DFT results

[DFT (r2SCAN)] Ba(IO3)2 in C2/c, #15: bulk modulus = 26 GPa
[DFT (r2SCAN)] triclinic NiV2O6: bulk modulus = 113 GPa